DFT results

At the HSE06 level, NiAs-type IrSb (+3.6% uniaxial strain along [1-100]) shows a theoretical band gap E_g of 0.00 eV.
At the r2SCANh level, As₂Te₂S (P2₁/c) shows a theoretical band gap E_g of 1.88 eV.
At the HSE06 level, Ba₅Y₈Co₄O₂₁ (I4/m) shows a theoretical band gap E_g of 3.51 eV.
In experiments on SnS2 (P-3m1), the band gap is 2.22 eV (single crystal, n-type, grown by chlorine vapor transport). At the HSE06 level, 1T-SnS₂ shows a theoretical band gap E_g of 2.16 eV.